Computed values

formula  symmetry  method  net magnetic moment per formula unit [μB]
RbAg₂IrBr₈  P1̄, triclinic  r2SCAN+rVV10  0.35
ZrMn6Ge6  P6/mmm  r2SCAN  0.00